Simulation summary

In2SiF6 (Fm-3m) by r²SCAN => cell volume V 600.8 Å³, number of formula units Z 4
spinel In2ZnO4 (Fd-3m) by HSE => cell volume V 710.6 Å³, number of formula units Z 8
SnPt5Sb (P4/mmm) by r²SCAN => unit cell volume (Z = 1) 123.1 Å³
YFeNi4 (P-6m2) by SevenNet-0 (machine-learned potential) => volume of the conventional unit cell (6 atoms) 83.28 Å³
FeMo2Ge2 (Pnnm) by GGA-PBE => unit cell volume 289.2 Å³, number of atoms in the cell 20
Ni3MnS4 (P-43m) by MACE-MPA-0 (machine-learned potential) => unit cell volume (8 atoms) 140.6 Å³
TaBa2ScO6 (Pmm2) by LAK => unit cell volume 145.0 Å³, number of atoms in the cell 10, volume per atom 14.50 Å³
Sc3AsSe6 (P63/mcm) by r2SCAN+rVV10 => cell volume (20 atoms) 492.4 Å³